Calculated properties

Calculations on ZnSnWSe5 (P-1, triclinic) with r2SCAN+rVV10 yield a density ρ of 6.67 g cm⁻³, a ΔE vs. competing phases of 38 meV atom⁻¹, a cohesive energy of 3.95 eV/atom and a DOS(E_F) of 0.13 per eV per atom.

Calculations on ThSb (Fm-3m, cubic) with r2SCAN+rVV10 yield a density ρ of 9.18 g cm⁻³, a ΔE vs. competing phases of -46 meV atom⁻¹, a cohesive energy of 5.66 eV/atom and a DOS(E_F) of 0.73 per eV per atom.

With DFT-PBEsol, we obtain for GeSn3O8 (P2/m) a density ρ of 6.698 g cm⁻³, a mean NN distance of 1.992 Å, a unit-cell edge length a of 4.674 Å, a unit-cell parameter b of 3.146 Å, a c-axis length of 9.389 Å and an angle between the a and c axes of the conventional cell of 90.63 deg.

Calculations on glassy Ge0.48As0.2Se0.12S0.2 with r2SCAN+rVV10 (remark: a learned potential made the glass) yield a density ρ of 4.456 g cm⁻³, a modulus of elasticity of 40.230 GPa, a mean number of nearest neighbours of 3.157, an average bond distance of 2.430 Å and an energy of formation ΔE_f of -0.044 eV/atom.

Calculations on Ruddlesden-Popper K3Ni2F7 with r2SCAN+U yield a density ρ of 3.60 g cm⁻³ and a ΔE vs. competing phases of 0 meV atom⁻¹.

Calculations on Ge3AsP2 (C2/m) with rev-vdW-DF2 yield a density ρ of 4.45 g cm⁻³ and a ΔE vs. competing phases of 6 meV atom⁻¹.

Calculations on MnGa2Al2 (Pn-3m, cubic) with DFT (r2SCAN) yield a density ρ of 4.72 g cm⁻³, a ΔE vs. competing phases of 73 meV atom⁻¹, a cohesive energy of 3.31 eV/atom and a DOS(E_F) of 0.25 per eV per atom.

Calculations on CaMgS2O8 (R-3, rhombohedral) with DFT (r2SCAN) yield a density ρ of 3.196 g cm⁻³, a mean NN distance of 1.633 Å, a unit-cell edge length a of 4.720 Å, a c-axis length of 20.73 Å and a ⟨d_NN⟩ (Ca site, 12-fold coordination) of 2.747 Å.

Calculations on AcAu5 (P6/mmm) with DFT (r2SCAN) yield a density ρ of 15.40 g cm⁻³, a ΔE vs. competing phases of 28 meV atom⁻¹, a cohesive energy of 3.94 eV/atom and a DOS(E_F) of 0.49 per eV per atom.

Calculations on CsRbIn2O3 (P2_13, cubic) with DFT (r2SCAN) yield a density ρ of 5.33 g cm⁻³, a ΔE vs. competing phases of 38 meV atom⁻¹ and a cohesive energy of 3.60 eV/atom.

With hybrid DFT (HSE06), we obtain for BaErCuS3 (Cmcm, orthorhombic) a density ρ of 5.63 g cm⁻³ and a ΔE vs. competing phases of -66 meV atom⁻¹.

Calculations on glassy Ge0.3As0.31Se0.39 with r2SCAN+rVV10 (remark: a learned potential made the glass) yield a density ρ of 4.618 g cm⁻³, a modulus of elasticity of 26.509 GPa, a mean number of nearest neighbours of 2.897, an average bond distance of 2.444 Å and an energy of formation ΔE_f of -0.056 eV/atom.

With r2SCAN+rVV10, we obtain for glassy Zr0.59Y0.35Ti0.06O1.825 (remark: a learned potential made the glass) a density ρ of 5.33 g cm⁻³.

With DFT (r2SCAN), we obtain for Cs2HfBr4I2 (I4/mmm, tetragonal) a density ρ of 4.692 g cm⁻³, a mean NN distance of 2.976 Å, a unit-cell edge length a of 8.006 Å, a c-axis length of 11.24 Å and a mean interatomic distance between cesium and its 12 nearest neighbouring atoms of 3.997 Å.

Calculations on glassy Cu0.63Ti0.14Ni0.07N0.16 with DFT (r2SCAN) (remark: a learned potential made the glass; the alloy has partly unmixed; some cells are partly ordered) yield a density ρ of 7.53 g cm⁻³.

Calculations on glassy As0.29Sb0.35S0.36 with r2SCAN+rVV10 (remark: a learned potential made the glass) yield a density ρ of 4.603 g cm⁻³, a modulus of elasticity of 25.394 GPa, a mean number of nearest neighbours of 2.673, an average bond distance of 2.545 Å and an energy of formation ΔE_f of -0.056 eV/atom.

With DFT (r2SCAN), we obtain for MoCuNi2 (I4/mmm) a density ρ of 9.671 g cm⁻³, a mean NN distance of 2.542 Å, a unit-cell edge length a of 3.684 Å, a c-axis length of 7.008 Å and a ⟨d_NN⟩ (Cu site, 12-fold coordination) of 2.563 Å.

With DFT (r2SCAN), we obtain for KRbMg2Bi2 (P4mm, tetragonal) a density ρ of 4.699 g cm⁻³, a mean NN distance of 3.235 Å, a unit-cell edge length a of 4.932 Å, a c-axis length of 8.588 Å and a ⟨d_NN⟩ (Rb site, 9-fold coordination) of 3.833 Å.

As measured, CaTe (B1, Fm-3m) has a density of 4.33 g/cm³. As measured, CaTe (Fm-3m) has a cohesive energy of 662 kJ/mol (heats of formation). With DFT (r2SCAN), we obtain for CaTe (P6_3/mmc, hexagonal) a density ρ of 4.26 g cm⁻³, a ΔE vs. competing phases of 20 meV atom⁻¹ and a cohesive energy of 4.08 eV/atom.

When CaWO4 (I41/a) is measured, the density is 6 g/cm³ (scheelite, specific gravity). With DFT (r2SCAN), we obtain for scheelite CaWO4 a density ρ of 6.13 g cm⁻³, a ΔE vs. competing phases of -135 meV atom⁻¹ and a cohesive energy of 6.44 eV/atom.

Calculations on Ti4Al (I4/m, tetragonal) with DFT (r2SCAN) yield a density ρ of 4.316 g cm⁻³, a mean NN distance of 2.796 Å, a unit-cell edge length a of 6.514 Å, a c-axis length of 3.961 Å and a ⟨d_NN⟩ (Ti site, 12-fold coordination) of 2.878 Å.

Calculations on LaAuS (Cmcm) with r2SCAN+rVV10 yield a density ρ of 8.68 g cm⁻³, a ΔE vs. competing phases of 98 meV atom⁻¹, a cohesive energy of 5.35 eV/atom and a DOS(E_F) of 0.39 per eV per atom.

With r2SCAN+rVV10, we obtain for LaInBi (P4/nmm) a density ρ of 7.92 g cm⁻³, a cohesive energy of 3.97 eV/atom and a DOS(E_F) of 0.359 per eV per atom.

With DFT (r2SCAN), we obtain for Ti2Mo4Si5 (Ibam, orthorhombic) a density ρ of 6.48 g cm⁻³, a ΔE vs. competing phases of 4 meV atom⁻¹, a cohesive energy of 5.59 eV/atom and a DOS(E_F) of 0.56 per eV per atom.